First-principles data

compound, space group, system, theory, ω at 50% κ_ph accumulation [cm^-1], ω at 90% κ_ph accumulation [cm^-1]
V3B4, Immm, at 300 K, DFT (r2SCAN), 155, 244
SrMgSe2, R-3m, at 600 K, r2SCAN+rVV10, 75, 140
B2SO6, Ibam, 600 K, DFT (r2SCAN), 135, 577
Ba2YInTe5, Cmc21, at 300 K, r2SCAN+rVV10, 30, 74
Zn4(P2S6)3, C2/m, at 300 K, r2SCAN+rVV10, 33, 73
ZnSeO3, P2_1/c, 600 K, DFT (r2SCAN), 42, 207
Cs2PdCl4, P4/mmm, 300 K, r2SCAN+rVV10, 24, 53
SrRh2(P2O7)2, P-1, at 300 K, DFT (r2SCAN), 58, 236
ZnAl2Se2S2, C2, 600 K, DFT (r2SCAN), 43, 82
C6H4Cl2N2NiO, P2/c, 300 K, r2SCAN+rVV10, 59, 172
BaPt(BO3)2, R-3, 300 K, DFT (r2SCAN), 55, 146
Mg2NiNb2O8, C2/c, 300 K, r2SCAN+U, 70, 236
Tl2Ti(IO3)6, R-3, 300 K, DFT (r2SCAN), 26, 280
La2ScSbO7, Imma, at 300 K, DFT (r2SCAN), 60, 214
open-framework Si (Si24), -, 600 K, DFT (r2SCAN), 85, 213
Cs2Li2TiO4, P-1, at 300 K, DFT (r2SCAN), 34, 190
RhF3, R-3c, 600 K, DFT (r2SCAN), 81, 165
TeSe2, C2, at 600 K, r2SCAN+rVV10, 34, 66
Ba3MgRh2O9, P6_3/mmc, 600 K, DFT (r2SCAN), 54, 202
BaCu2V2O8, I-42d, 300 K, DFT (r2SCAN), 38, 210
Cu2ZnO4, I4_1/amd, 300 K, DFT (r2SCAN), 95, 237
ErCuS2, Pnma, 300 K, DFT (r2SCAN), 37, 95
CaNbSi2O7, C2, 300 K, DFT (r2SCAN), 81, 326
SrB2S4, P2_1/c, 300 K, DFT (r2SCAN), 46, 300
AlTiN2, P4/mmm, 600 K, DFT (r2SCAN), 169, 341
ZrTeSeS, P2_1/m, 300 K, r2SCAN+rVV10, 40, 98
NdTeF, P4/nmm, 300 K, DFT (r2SCAN), 62, 130
HfZrTiPd4As4, Pm, at 600 K, DFT (r2SCAN), 41, 75
InGaSeS, P-3m1, at 600 K, r2SCAN+rVV10, 52, 97
Y3MnAlS7, P6_3, 300 K, DFT (r2SCAN), 42, 97